DFT results

formula & space group & system & method & remark & result \\
\hline
intermetallic Zr6AgAl & I4/mmm & - & r2SCAN meta-GGA & metallic, and in good metals electrons carry most of the heat & K/G 3.42; longitudinal sound velocity vL 4.53 km s⁻¹; transverse speed of sound 2.08 km s⁻¹; average elastic wave velocity vm 2.34 km s⁻¹; characteristic Debye temperature Θ 250 K; minimum phonon thermal conductivity 0.62 W/(m K) \\
h-BN & P63/mmc & B on N's site next to interstitial H & r2SCAN meta-GGA & - & binding energy Eb (B(N) (q = 0) + H(i) (q = +1) → (B(N)–H(i)) (q = +1), > 0 is attractive) 0.68 eV; binding energy Eb (B(N) (q = -1) + H(i) (q = +1) → (B(N)–H(i)) (q = 0), > 0 is attractive) 2.99 eV; binding energy Eb (B(N) (q = 0) + H(i) (q = -1) → (B(N)–H(i)) (q = -1), > 0 is attractive) 2.86 eV \\
SrW6Br6Cl8 & R-3 & - & r2SCAN meta-GGA & - & ρ 4.92 g/cm3; formation energy with respect to competing phases 24 meV per atom; cohesive energy of the solid 4.28 eV atom⁻¹ \\
Hf5O2N5 & C2/m & - & r2SCAN meta-GGA & - & modulus of elasticity in shear 144 GPa; E-modulus 364 GPa; Poisson's ratio ν 0.26; ρ 11.9 g/cm3; B 253 GPa; universal anisotropic index 0.65 \\